First-principles data

Hf2MoSe6 [C2/m, #12]
functional: r2SCAN+rVV10
cell volume (18 atoms): 443.6 Å³

platinum
functional: r2SCAN
volume of the conventional unit cell (4 atoms): 61.16 Å³
volume per atom: 15.29 Å³

Pd6S [P-31c, #163]
functional: r2SCAN
volume of the conventional unit cell: 214.6 Å³
number of atoms in the cell: 14
volume per atom: 15.33 Å³

K4SnCl6 [R-3c]
functional: r2SCAN+rVV10
unit cell volume (hexagonal axes, Z = 6): 1942 Å³
volume per atom: 29.43 Å³